DFT results

r2SCAN+rVV10 run on amorphous Al46La38Hf16 oxide (remark: a learned potential made the glass; this method failed its lab check; its conductivities tend to be low) finished: Allen-Feldman thermal conductivity at 100 K = 0.369 W/m-K, Allen-Feldman thermal conductivity at 150 K = 0.518 W/m-K, Allen-Feldman thermal conductivity at 200 K = 0.627 W/m-K, Allen-Feldman thermal conductivity at 250 K = 0.705 W/m-K, Allen-Feldman thermal conductivity at 400 K = 0.832 W/m-K, Allen-Feldman thermal conductivity at 500 K = 0.871 W/m-K
hybrid DFT (HSE06) run on C15H15ClCuN3 (Cmc2_1) finished: theoretical band gap = 3.32 eV